Computed values

Formula & Symmetry & Method & Result \\
\hline
C22H25Br2NO2S2Sn & P-1 & HSE06+D3(BJ) & unit-cell volume 1258 Å³; number of atoms in the cell 110; volume per atom 11.43 Å³ \\
Zr3B2CS2 & P3m1 & r2SCAN & unit-cell volume (8 atoms) 123.6 Å³ \\
ZnTa2O6 & P42/mnm & r²SCAN+D4 & unit-cell volume 205.2 Å³; number of atoms in the cell 18; volume per atom 11.40 Å³ \\
hexagonal perovskite RbMgH3 & P63/mmc & r2SCAN & unit-cell volume (30 atoms) 428.4 Å³ \\
PbSn2S3 & P-3m1 & MACE-MPA-0 (machine-learned potential) & unit-cell volume 154.8 Å³; number of formula units Z 1; volume per atom 25.80 Å³ \\
InAlN2 & Pmc2_1 & PBEsol & unit-cell volume 102.0 Å³; number of atoms in the cell 8 \\
ZnGaAl2SiN5 & P2_1 & HSE06 & unit-cell volume 421.2 Å³; number of formula units Z 4 \\
Mg2Cd2Se2TeS & P1 & PET-OMat-S+D3(BJ) (machine-learned potential) & unit-cell volume 221.9 Å³; number of atoms in the cell 8 \\
HgSnCO & R3m & SevenNet-0 (machine-learned potential) & unit-cell volume (hexagonal axes) 203.6 Å³; number of formula units Z 3; volume per atom 16.97 Å³ \\
Co4RhAl5 & P4/mmm & MACE-MPA-0 (machine-learned potential) & unit-cell volume (Z = 1) 119.9 Å³; volume per atom 11.99 Å³ \\
MgPt2AuO6 & Cmmm & r2SCAN & unit-cell volume 232.6 Å³; number of atoms in the cell 20 \\
B11 ZrAg & P4/nmm & PBE & unit-cell volume (Z = 2) 81.17 Å³ \\